Simulation summary

Within r2SCAN meta-GGA, Na1 S16 Ti9 [No. 164] is found to have a conventional cell volume (26 atoms) of 522.6 Å³.

Within r2SCAN meta-GGA, Al2NP [Pmc21] is found to have a conventional cell volume (8 atoms) of 117.6 Å³ and a volume per atom of 14.70 Å³.

Fe1 Fr2 Ni1 O4 [No. 148] was studied in r2SCAN+U, where its unit cell volume (hexagonal axes, Z = 6) equals 907.7 Å³.

Within BEEF-vdW, Na1 Sb1 [No. 14] is found to have a cell volume of 494.7 Å³, a number of atoms in the cell of 16 and a volume per atom of 30.92 Å³.

Within PET-OMAD-S (machine-learned potential), In2 N1 Zr6 [No. 225] is found to have a unit cell volume (Z = 4) of 703.3 Å³.

Within PBE+D3(BJ), TiSnS4 [P3m1] is found to have a cell volume of 123.8 Å³ and a number of formula units Z of 1.

Within DFT-LDA, In1 Nb1 Pt1 [No. 216] is found to have a unit-cell volume of 233.0 Å³ and a number of formula units Z of 4.

CdMn3O6 [R3] was studied in r2SCAN+U, where its cell volume (hexagonal axes, Z = 3) equals 323.7 Å³.

Within r2SCAN+rVV10, N1 O5 Ta1 [No. 113] is found to have a cell volume V (Z = 2) of 198.2 Å³.

As2 Mg1 Zr2 [No. 127] was studied in DFT (PBEsol), where its conventional cell volume equals 189.0 Å³ and its number of atoms in the cell equals 10.

Within r2SCAN meta-GGA, Mo1 Pt4 Ti5 [No. 123] is found to have a unit cell volume of 157.0 Å³, a number of formula units Z of 1 and a volume per atom of 15.70 Å³.

Within r2SCAN meta-GGA, Ac1 Ba1 P2 Pd2 [No. 164] is found to have a unit cell volume (6 atoms) of 142.0 Å³.